Computed values

Compound & Symmetry & Case & Method & Remark & Result & experimental value \\
\hline
Mg6SO3Se2 & No. 1 & at 3 GPa & DFT (PBEsol) & - & volume 15.2 Å³/atom & - \\
Ca3MgIn2 & No. 65 & - & DFT (r2SCAN) & - & mean Bader basin volume (Ca) 16.3 Å³; mean Bader basin volume (Mg) 32.7 Å³; mean Bader basin volume (In) 46.1 Å³ & - \\
rock-salt BaTe & Fm-3m & (210) surface, ending in BaTe over BaTe, from the bulk band edges & r²SCAN+rVV10 & - & surface ionization energy 4.60 eV & BaTe (cubic, Fm-3m): surface ionisation energy 4.8 eV (298 K, photoelectric threshold) \\
BaTaNbS6 & No. 143 & - & r²SCAN+rVV10 and r²SCAN & - & electron Frohlich coupling 2.09; electron polaron binding 52 meV; electron polaron mass 2.1 m_e; hole Frohlich coupling 1.87; hole polaron binding 46 meV; hole polaron mass 1.7 m_e & - \\
amorphous Ta66Bi14La12Zr8 oxide & - & - & DFT (r2SCAN) & a learned potential made the glass & static dielectric constant 22.668 & - \\
Mg5In2Sn2 & C2/m & (001) surface, 18.5 Å film & DFT (r2SCAN) & - & surface energy 0.60 J/m2 & - \\
Y2Co2IrB6 & No. 65 & - & DFT (r2SCAN) & - & mean Bader charge (Y) 1.83 e; mean Bader charge (Co) 0.01 e; mean Bader charge (Ir) -0.85 e; mean Bader charge (B) -0.47 e & - \\
Ru2AgCu3 & Amm2 & - & AM05 & - & volume 13.1 Å³/atom & - \\
sapphire (Al2O3) & - & - & DFT (r2SCAN) & - & net magnetic moment 0.00 μB/atom & - \\
BaHfAsPO8 & Cm & +0.8% biaxial strain in the (100) plane & HSE06+BSE & - & binding energy of the lowest direct exciton 1.592 eV; energy of the lowest bright exciton 4.896 eV; refractive index at 589 nm with excitons 1.804 & - \\
Sr2ScUO6 & No. 14 & - & hybrid DFT (HSE06) & - & theoretical band gap 3.90 eV & - \\
ordered Ba2.5Ca0.5Mg2 & No. 123 & - & DFT (r2SCAN) & - & field gradient Vzz (Ca) 0.39 ×10²¹ V/m²; field gradient's asymmetry (Ca) 0.00; quadrupole coupling size (Ca) 0.388 MHz; highest NQR line (Ca) 0.083 MHz & - \\
AlF3 & No. 63 & - & DFT (r2SCAN) & - & electron Frohlich coupling 3.19; electron polaron binding 266 meV; electron polaron mass 1.2 m_e; hole Frohlich coupling 9.47; mean longitudinal polar phonon 80 meV & - \\
KCuAm2Se4 & No. 63 & - & r²SCAN+rVV10 & - & states at the Fermi level per eV per atom of its element (Cu 3d) 0.27; states at the Fermi level per eV per atom of its element (Am 6d) 0.093; states at the Fermi level per eV per atom of its element (Am 5f) 1.65; states at the Fermi level per eV per atom of its element (Se 4p) 0.31 & - \\
C20H8S2 & P21/c & at 4.5 GPa & DD-r²SCANH & - & theoretical band gap 2.90 eV & - \\
InCdGaF6 & No. 149 & +2.4% biaxial strain in the (0001) plane & GW (G0W0 from HSE06) & - & theoretical band gap 5.73 eV & - \\